Simulation summary

## La2IrCu (Amm2)
r²SCAN results
zz component of the Cu electric-field-gradient tensor in its principal axis system: -4.21 ×10²¹ V/m²
copper electric field gradient (EFG) asymmetry parameter: 0.98
size of the Cu NMR quadrupolar coupling C$_{Q}$: 22.4 MHz
frequency of the uppermost Cu NQR line: 12.9 MHz